The (114) surface plane of ordered Ge₀.₂₅Si₀.₇₅C (No. 115) was studied in r²SCAN, where its γ_surf equals 3.06 J/m^2. Within r2SCAN+rVV10, the (100) surface plane of orthorhombic molybdenum trioxide (O-terminated, with Mo beneath) is found to have a γ_surf of 0.21 J/m^2. Within r²SCAN, the (101̄4) surface plane of ternary skutterudite Ge₃Ir₂S₃ (No. 148) is found to have a γ_surf of 1.33 J/m^2. Within r²SCAN, the (001) surface of TaW2Si6 (I4/mmm) is found to have a γ_surf of 2.47 J/m^2. The (011̄2) surface plane of Ba₃Lu₄O₉ (No. 146) was studied in r²SCAN, where its γ_surf equals 0.98 J/m^2. The (011) surface plane of SrPbGeO₄ (No. 19) was studied in r²SCAN, where its γ_surf equals 0.62 J/m^2. Within r2SCAN+rVV10, the (12-30) surface of AcCl3 (P63/m) (ending in Cl over Cl, Ac and 2 Cl) is found to have a γ_surf of 0.34 J/m^2. The (100) surface plane of MgCd₂O₃ (No. 36) (d_slab = 5.3 Å) was studied in HSE06, where its γ_surf equals 0.93 J/m^2. Within r²SCAN, the (021) surface plane of Ag₂Zr(SeO₃)₂F₂ (No. 64) (terminated by a half-occupied layer of Ag₂Se₄, with O beneath) is found to have a γ_surf of 0.61 J/m^2. The (112) surface plane of Li₆Nb₄Mn₅H₃₀ (No. 79) was studied in r²SCAN (remark: perhaps lowered by a distortion), where its γ_surf equals 0.88 J/m^2. Within r²SCAN, the (101) surface of LiCaP (Pnma) is found to have a γ_surf of 0.97 J/m^2. The (001) surface plane of PoSe₃ (No. 229) (d_slab = 11.7 Å) was studied in PET-MAD-S 1.6 (machine-learned potential), where its γ_surf equals 0.10 J/m^2. The (100) surface plane of Pt₅Ag₆ (No. 12) (d_slab = 9.1 Å) was studied in EAM (force field), where its γ_surf equals 1.99 J/m^2. The (100) surface of SrCo2Ga2 (P4/nmm) (8.3 Å film) was studied in r²SCAN (remark: doubtful: it includes the strain energy of another functional's geometry), where its γ_surf equals 1.02 J/m^2. Within r²SCAN, the (112̄0) surface plane of Nb₃VN₄ (No. 156) (d_slab = 7.8 Å) is found to have a γ_surf of 1.45 J/m^2. Within r²SCAN, the (310) surface plane of RbCu₂S₃ (No. 12) is found to have a γ_surf of 0.12 J/m^2. Within r²SCAN, the (101̄0) surface plane of TiCrC (No. 189) (Ti-terminated, with C beneath) is found to have a γ_surf of 2.38 J/m^2. Within MACE-MPA-0 (machine-learned potential), the (010) surface of PbCd2Se3 (C2/c) (18.5 Å film) is found to have a γ_surf of 0.20 J/m^2. The (100) surface plane of RhNi₄Cu₄ (No. 139) (d_slab = 7.6 Å) was studied in PBEsol, where its γ_surf equals 2.34 J/m^2. Within r2SCAN+rVV10, the (102) surface plane of ordered Mg₀.₅Zn₁.₅NI (No. 61) is found to have a γ_surf of 0.66 J/m^2. The (110) surface plane of BaI₂O₆ (No. 15) (d_slab = 12.3 Å) was studied in vdW-DF-cx (remark: doubtful: it includes the strain energy of another functional's geometry), where its γ_surf equals 0.46 J/m^2. Within HSE06, the (101) surface plane of Hf₂Ge (No. 140) (d_slab = 8.2 Å) (remark: doubtful: it includes the strain energy of another functional's geometry) is found to have a γ_surf of 2.18 J/m^2. The (112̄0) surface plane of AcAl₃ (No. 194) was studied in r²SCAN, where its γ_surf equals 1.09 J/m^2. Within PBEsol, the (112̄0) surface plane of AuInBi (No. 156) (d_slab = 4.7 Å) is found to have a γ_surf of 0.59 J/m^2.